Computed values

Task: estimate the r2SCAN+rVV10 result for C₁₄H₇Cl₂FN₂O₃ in P1̄.
Answer: carbon 2p occupation number per atom 2.5, occupied C 2p band centre relative to the VBM -5.58 eV, hydrogen 1s occupation number per atom 0.7, occupied H 1s band centre relative to the VBM -6.07 eV, oxygen 2p occupation number per atom 4.5 and occupied O 2p band centre relative to the VBM -4.01 eV

Q: What does r2SCAN meta-GGA give for CoPt₃ in C2/m?
A: The ρλ figure of merit along the worst transport axis is 10.7 ×10⁻¹⁶ Ω m² and the current spin polarisation P is 16 %.

Task: estimate the r2SCAN+U result for Bi₂NpMoO₈ in C2/m.
Answer: neptunium 5f occupation number per atom 3.6, occupied Np 5f band centre relative to the VBM -2.60 eV, molybdenum 4d occupation number per atom 3.7, occupied Mo 4d band centre relative to the VBM -3.66 eV, oxygen 2p occupation number per atom 4.8 and occupied O 2p band centre relative to the VBM -3.62 eV

Task: estimate the GGA-PBEsol result for Rh₃GeBi₂ (1 0 0) in Cmc2₁ (t_film = 5.8 Å).
Answer: electron work function 4.25 eV